Computed values

compound, symmetry, method, result
Zn2SeTe, R3m, LDA, volume of the unit cell (hexagonal axes) 299.7 Å³; number of formula units Z 3
monoclinic Cs3K2TlBr6, C2/m, r²SCAN+rVV10, volume of the unit cell (Z = 2) 978.0 Å³
β-trisilicon tetranitride, -, vdW-DF-cx, volume of the unit cell (14 atoms) 148.7 Å³
tetragonal Pd5Pb7, I4mm, r²SCAN+rVV10, volume of the unit cell 547.7 Å³; number of atoms in the cell 24
indium monophosphide (InP), -, MS2, volume of the unit cell (8 atoms) 205.0 Å³
Be2PoTe, Pna21, HSE06+D3, volume of the unit cell 357.8 Å³; number of atoms in the cell 16; volume per atom 22.36 Å³
hcp elemental lithium, -, r2SCAN, volume of the unit cell 42.07 Å³; number of atoms in the cell 2; volume per atom 21.04 Å³
trigonal CsRb2At3, P-3m1, MS0, volume of the unit cell (Z = 1) 346.8 Å³; volume per atom 57.79 Å³
ScAgCuSi, F-43m, rMS-RPBEl, volume of the unit cell 251.8 Å³; number of formula units Z 4
monoclinic VB3, C2/m, r2SCAN, volume of the unit cell 123.4 Å³; number of formula units Z 4
beta-Li3N, P63/mmc, HSE06, volume of the unit cell 66.52 Å³; number of formula units Z 2
CdZn5STe5, P3m1, PBEsol, volume of the unit cell 328.6 Å³; number of atoms in the cell 12
tetragonal Pb2SSe, P4mm, rVV10, volume of the unit cell (4 atoms) 116.0 Å³
rhombohedral Cd5SeTe4, R3m, PBEsol, volume of the unit cell (hexagonal axes) 987.7 Å³; number of formula units Z 3
cubic Ag2CuSn, Fm-3m, AM05, volume of the unit cell (Z = 4) 273.8 Å³
orthorhombic Na2CoCrO4, Imma, r2SCAN, volume of the unit cell (Z = 4) 305.0 Å³; volume per atom 9.530 Å³
WRh2Cu, Fmmm, vdW-DF3-opt1, volume of the unit cell (Z = 4) 217.5 Å³
monoclinic LiGa4VO8, C2/m, r²SCAN+U, volume of the unit cell 278.6 Å³; number of atoms in the cell 28; volume per atom 9.950 Å³
cubic tungsten mononitride (WN), Fm-3m, PET-OMAD-S (machine-learned potential), volume of the unit cell 80.32 Å³; number of atoms in the cell 8
monoclinic Pt3PdGeSi3, Pm, r2SCAN, volume of the unit cell 122.7 Å³; number of formula units Z 1
CoNi3V2Si6, Fmm2, PBEsol, volume of the unit cell (Z = 4) 625.4 Å³
orthorhombic NaLiCa2Lu2Si2O8F4, Fdd2, PBE0, volume of the unit cell 3987 Å³; number of formula units Z 16; volume per atom 12.46 Å³
rhombohedral Na2Cd3Se3S, R3m, PET-OMAD-S (machine-learned potential), volume of the unit cell (hexagonal axes) 724.5 Å³; number of formula units Z 3; volume per atom 26.84 Å³
CuPt-ordered In2AsSb, -, PBE, volume of the unit cell (hexagonal axes) 396.5 Å³; number of formula units Z 3